Calculated properties

## ordered Si$_{0.5}$Ge$_{0.125}$Sn$_{0.375}$ (P3m1)
DFT-r2SCAN results
unit-cell parameter a: 4.166 Å
cell parameter along the c axis: 13.67 Å
density: 4.374 g/cm^3
mean nearest-neighbour distance: 2.506 Å
min. Ge–1NN distance: 2.513 Å
maximum first-shell Ge–neighbour separation r$_{max}$: 2.671 Å

## C$_{13}$H$_{12}$N$_2$O$_2$ (Cc)
r²SCAN+rVV10 results
electron effective mass along b: 7.2 m_e

## Al$_3$Rh$_2$Ti (P4/mmm), -0.75% biaxial strain in the (001) plane
DFT-HSE06 results
frequency of the lowest Γ-point optical mode (negative values denote imaginary frequencies): 118.4 cm-1

## SnZrHf$_2$O$_8$ (P-42m)
MACE-MPA-0 (machine-learned potential) results
formation energy: -3.13 eV/atom

## GaAgTe$_2$ (I-42d), Te vacancy defect (VTe)
DFT-HSE06 results
ZPL position for hole capture by a center of charge -1: 0.71 eV
⟨ħω⟩ (h⁺ capture, initial q = -1): 16 meV

## Zn$_2$Sr$_2$O$_2$SeS (P3m1), F-on-O substitution (FO), site 1c at 2/3 1/3 0.94
DFT-HSE06 results
remark: further charges may be stable
(-/+) level relative to the valence band maximum: 3.04 eV
(-/+) level's depth below the conduction band minimum: 0.06 eV

## Zr$_3$Y$_4$O$_{12}$ (P-1)
r²SCAN shifted to the HSE06 gap results
refractive index in the long-wavelength limit: 1.99
clamped-ion dielectric permittivity ε(∞): 3.96
real part of the complex refractive index at 589 nm: 2.02
birefringence in the long-wavelength limit: 0.037
optical birefringence at 589 nm: 0.039
V-number: 44

## RhSi$_4$As$_4$ (P1)
DFT-r2SCAN results
modulus of rigidity (G): 43.7 GPa
Young's modulus: 113 GPa
Poisson's ratio σ: 0.29
density: 4.95 g/cm^3
modulus of hydrostatic compression: 90.5 GPa
universal anisotropy: 0.31